Simulation summary

| Compound | Symmetry | Functional | Remark | Result |
|---|---|---|---|---|
| ordered Ge$_{0.5}$Si$_{0.5}$O$_2$ | Cmmm, No. 65 | hybrid DFT (HSE06) | - | calculated VBM–CBM gap 5.37 eV |
| Ca$_5$Sb$_3$F | I4/mcm, No. 140 | r2SCAN+rVV10 shifted to the HSE06 gap | - | calculated absorption onset energy minus bandgap 0.10 eV; direct absorption onset at α = 10 μm⁻¹ 1.83 eV; α$_{direct}$ at λ = 589 nm 17 per μm; theoretical maximum power conversion efficiency of a 0.5 μm thick solar cell from direct absorption 28.2 % |
| Lu$_2$Si$_2$O$_7$(010)/ZnPtF$_6$(12$\bar{3}$2) junction | - | r2SCAN+rVV10 with HSE06 band edges | - | hole barrier from Lu$_2$Si$_2$O$_7$ into ZnPtF$_6$ 2.15 eV; electron barrier from ZnPtF$_6$ into Lu$_2$Si$_2$O$_7$ 4.61 eV |
| Pb4ZnS5 | R-3m | hybrid DFT (HSE06) | - | calculated smallest direct gap 0.887 eV |
| ScTaP | Pnma, No. 62 | DFT (r2SCAN) | metallic, and in good metals electrons carry most of the heat | B/G 1.53; longitudinal elastic wave velocity (v$_l$) 5.93 km/s; transverse acoustic velocity 3.50 km/s; mean sound speed 3.88 km/s; Debye temperature θ$_D$ 450 K; minimum lattice thermal conductivity κ$_{min}$ 1.1 W/m-K |
| ScTi2SnN | P4/mmm | DFT (r2SCAN) | - | magnitude of C$_Q$(N) 0.665 MHz; highest nuclear quadrupole resonance frequency of nitrogen 0.508 MHz |
| ZrWSe$_4$ | P2/m, No. 10 | hybrid DFT (HSE06) | - | density of states within about 0.2 eV of the Fermi energy 0.470 states/eV per atom |
| BaSrPtGa | R3m, No. 160 | r2SCAN+rVV10 | - | ρ × λ (worst axis) 30.1 ×10⁻¹⁶ Ω m²; charge-current spin polarization P$_j$ -8 % |
| Mg2Pt4AlSi3 | P-4m2 | DFT (r2SCAN) | - | ε′(633 nm) -4.9; Im(ε) at 633 nm 14 |
| LiAgZrSe$_3$ | P2$_1$/m, No. 11 | r2SCAN shifted to the HSE06 gap | - | long-wavelength limit of the optical refractive index n$_∞$ 2.88; high-frequency dielectric constant ε$_∞$ 8.27; n at 589 nm 3.46; long-wavelength Δn 0.297; optical anisotropy Δn (589 nm) 0.828; direct absorption onset at α = 1 μm⁻¹ 1.81 eV |
| Cd$_2$PdBr$_8$ | C2/m, No. 12 | r2SCAN+rVV10 | - | mean Bader basin volume V$_{Bader}$ of Cd 19.2 Å³; mean Bader basin volume V$_{Bader}$ of Pd 14.4 Å³; mean Bader basin volume V$_{Bader}$ of Br 34.2 Å³ |
| Bi$_3$MnS$_6$ | P2$_1$/m, No. 11 | DFT (r2SCAN) | has imaginary modes; may be too low, without LO-TO splitting | largest phonon frequency in the Brillouin zone 375 cm^-1 |